{"formula": "tetragonal AlAg2Cu2", "sg": "I4/mmm, #139", "xc": "PET-MAD-S 1.6 (machine-learned potential)", "lowest optical phonon at the zone centre (negative if imaginary) [cm⁻¹]": 92.21}